First-principles data

According to r2SCAN+U, FeAlO$_5$P (P2$_1$/c) (at 300 K) has a median MFP of heat-carrying phonons of 63 nm, a κ-weighted median phonon speed of 3.2 km/s and a median heat-carrier lifetime of 15 ps.
At the r2SCAN meta-GGA level, a (20$\bar{1}$)-oriented surface of La$_2$O$_2$(SO$_4$) (lanthanum oxysulphate) (C2/c) (terminated by 2 O over O, from the bulk band edges) shows a surface electron affinity (EA) of 1.27 eV.
According to r2SCAN with spin–orbit coupling, holes in Ca5SnS6 (C2/m) has a max. power factor/τ (T = 300 K) of 13 ×10¹⁰ W/(m K² s), a max. power factor/τ (T = 600 K) of 18 ×10¹⁰ W/(m K² s) and a max. power factor/τ (T = 900 K) of 16 ×10¹⁰ W/(m K² s).
According to r2SCAN meta-GGA, the (110) InPd$_2$Ca$_2$ surface (C2/c) (terminated by Pd over Ca) has a workfunction of 3.41 eV.
According to r2SCAN+U, InMnMgO$_4$ (P4$_1$22) has a shear modulus G of 56.9 GPa, a modulus of elasticity of 152 GPa, a Poisson ratio of 0.34, a crystallographic density D$_x$ of 5.29 g cm⁻³, a hydrostatic bulk modulus of 156 GPa and a universal elastic anisotropy index of 1.8.
According to r2SCAN+rVV10 with HSE06 band edges, a sodium dopant on a barium site in Ba$_3$P$_2$Se$_8$ (P2$_1$/c) (site 4e at 0.42 0.52 0.33) has a number of unpaired spins in charge state +1 of 0.00, a number of unpaired spins in charge state 0 of 1 and a number of unpaired spins in charge state -1 of 0.00.
At the r2SCAN meta-GGA level, In$_4$ScSr$_3$ (P4/mmm) shows a mean Sr Bader volume of 21.5 Å3, a mean Sc Bader volume of 14.4 Å3 and a mean In Bader volume of 40.6 Å3.
According to r2SCAN meta-GGA, the (010) HgBaS$_2$ surface (Pmc2$_1$) has a specific surface energy of 0.48 J/m².
According to HSE06 with spin–orbit coupling, ScAuGe (P63mc) has an intrinsic a-axis thermopower at 300 K of -4 uV/K, an intrinsic a-axis thermopower at 600 K of 9 uV/K, an intrinsic a-axis thermopower at 900 K of 20 uV/K, a S$_c$ (undoped, 300 K) of -47 uV/K, a S$_c$ (undoped, 600 K) of -50 uV/K and a S$_c$ (undoped, 900 K) of -39 uV/K.
According to PET-OMat-S (machine-learned potential), CsRbCaCl4 (I4mm) (+2.4% biaxial strain in the (001) plane, other dimensions held) has a strain energy E$_s$ of 5.171 meV per atom and an average of the two in-plane principal stresses (tension taken as positive) of 0.903 GPa.
At the DFT-LDA level, antiperovskite InSc$_3$N (-3.6% uniaxial strain along [110]) shows a calculated band-gap energy of 0.00 eV.
At the r2SCAN+U+rVV10 level, VCdCs$_2$Br$_6$ (Fm$\bar{3}$m) shows an n-type DOS effective mass of 0.30 m_0, an effective density of states in the conduction band at 300 K of 4.2e+18 cm⁻³, a separation between the lowest conduction band and the next one of the same spin of 0.22 eV, an effective mass of holes of 4.4 m_0, a hole DOS mass m$_{dh}$ of 4.8 m_0 and a hole effective density of states (Nv) at 300 K of 2.7e+20 cm⁻³.
At the r2SCAN meta-GGA level, Hf2Ni3Al9 (C2/c) shows a V/N of 14.7 A^3/atom.
According to r2SCAN+rVV10, C$_2$H$_6$K$_3$O$_8$P (P$\bar{1}$) has a conduction-band effective mass of 0.86 m_0.
According to r2SCAN meta-GGA, Au$_2$Ba (P6/mmm) has a (1/ρ)(dρ/dT) at 300 K of 0.34 % per K, a 77 K resistivity of 4.4 μΩ cm, a 300 K resistivity of a 8 nm line along the most conductive of the three axes of 34 μΩ cm, a current-weighted electron mean free path at 300 K of 14 nm, a Drude scattering time τ at 300 K of 15 fs and an electronic contribution to the thermal conductivity at 300 K (Wiedemann–Franz law) of 39 W m-1 K-1.
At the BLYP level, Ir substituting for Zr (8-fold site) in Mn5Si3-type Zr5Si3 (P63/mcm) (1 in 20) shows a density of states within about 0.4 eV of the Fermi energy of 0.627 states/eV per atom.